First-principles data

YCuSnSe₂S (Cmcm); r²SCAN; conventional cell volume (Z = 4): 542.6 Å³
SrLa₂Si₆ (P6/mmm); r²SCAN; cell volume (9 atoms): 198.1 Å³